{"formula": "LaNaO₂", "sg": "R3̄m", "xc": "r2SCAN+rVV10", "D_calc [g/cm^3]": 5.08, "energy above the convex hull of competing phases [meV per atom]": 45, "E_coh [eV per atom]": 5.64}
{"formula": "BaCuN", "sg": "C2/c", "xc": "PBE", "D_calc [g/cm^3]": 5.65, "energy above the convex hull of competing phases [meV per atom]": -29, "E_coh [eV per atom]": 3.93, "total DOS at the Fermi energy [per eV per atom]": 0.03}
{"formula": "MgHgSn2F6", "sg": "C2/c", "xc": "r2SCAN", "D_calc [g/cm^3]": 4.86, "energy above the convex hull of competing phases [meV per atom]": 53, "E_coh [eV per atom]": 3.94}
{"formula": "NiSrN", "sg": "Pnma", "xc": "r2SCAN+rVV10", "D_calc [g/cm^3]": 5.04, "energy above the convex hull of competing phases [meV per atom]": 45, "E_coh [eV per atom]": 4.51}